DFT-r2SCAN predicts that Ba₂SrBr₆ (#189) has a lowest optical phonon at the zone centre (negative if imaginary) of 49.81 cm⁻¹, a mean electronic relative permittivity of 3.489, a long-wavelength refractive index (mean over directions) of 1.868 and a birefringence (extraordinary less ordinary index) of -0.033.